Calculated properties

Heusler LiAg<sub>2</sub>Sn by r2SCAN → energy of formation -0.2 eV per atom
2H-molybdenum(IV) selenide by r²SCAN-L → energy of formation -0.7 eV per atom [observed: formation enthalpy = -234.4 kJ/mol, or -0.8098 eV/atom (298 K, fluorine combustion calorimetry)]
KBiCuBr6 (C2) by r²SCAN+rVV10 → energy of formation -0.9 eV per atom
C16H14BrNO2 (P21) by r²SCAN+rVV10 → energy of formation -0.1 eV per atom
W4MoS6Te4 (Cm), sheet, 1 layer by HSE06+D3(BJ) (remark: doubtful: it includes the strain energy of another functional's geometry) → energy of formation -0.5 eV per atom
AlB2-type yttrium diboride by RPA@r²SCAN → energy of formation -0.7 eV per atom
Na<sub>2</sub>HfI<sub>6</sub> (R-3) by vdW-DF → energy of formation -1.5 eV per atom
In<sub>3</sub>AsSb<sub>2</sub> (P-3m1), P3m1 chemical order, 17% hetero-pairs by r2SCAN (remark: doubtful: a label or description may not fit the structure that was computed) → energy of formation -0.1 eV per atom
LuCoH<sub>3</sub> (Cmcm) by r2SCAN → energy of formation -0.5 eV per atom
Sn<sub>2</sub>SiGeTe<sub>6</sub> (P31m) by r2SCAN (remark: doubtful: it includes the strain energy of another functional's geometry) → energy of formation -0.2 eV per atom
V<sub>6</sub>GeAs (Pm-3) by r2SCAN → energy of formation -0.5 eV per atom
Pd<sub>3</sub>Te (I-4) by r2SCAN → energy of formation -0.2 eV per atom